{"compound": "Ba5Mg", "space_group": "P-62m", "method": "PET-OMat-S (machine-learned potential)", "conventional cell volume (6 atoms) [Å³]": 327.0}
{"compound": "cubic VNi7", "space_group": "No. 225", "method": "HISS", "remark": "doubtful", "cell volume V (32 atoms) [Å³]": 401.5}
{"compound": "tetragonal PtNi4", "space_group": "No. 87", "method": "MACE-MPA-0 (machine-learned potential)", "volume of the conventional unit cell [Å³]": 119.6, "number of formula units Z": 2}
{"compound": "cubic CuV2O4", "space_group": "No. 227", "method": "r²SCAN", "remark": "not the ground state", "volume of the conventional unit cell [Å³]": 576.8, "number of formula units Z": 8}